Simulation summary

According to r²SCAN+SOC, WNa6P4 in P63mc, #186 (remark: The undoped crystal's own electrons and holes change the coefficient by 10 μV/K or more up to 10¹⁸ per cm³ at 900 K, and the second set's often at heavier doping and lower temperature too. Those values hang on the gap, and on giving electrons and holes the same relaxation time. r2SCAN usually makes a gap too narrow. HSE06 gives these bands a gap of 1.80 eV) has an intrinsic Seebeck coefficient along the a axis at 900 K of -114 μV/K and a Seebeck coefficient along c at zero doping and T = 900 K of -53 μV/K.